Computed values

At the PET-OMat-S (machine-learned potential) level, ScAl2CrN (space group P4/mmm) shows a volume of 14.1 Å³/atom.
At the r²SCAN level, SrPdUO6 (space group P-31c) shows a volume of 15.1 Å³/atom.
According to r²SCAN, AlGaTl3Sb5 (space group Imm2) ((010) in-plane biaxial strain of -0.8%) has a volume of 33.5 Å³/atom.
According to r²SCAN, Zn4LaBa (space group P6/mmm) has a volume of 25.4 Å³/atom.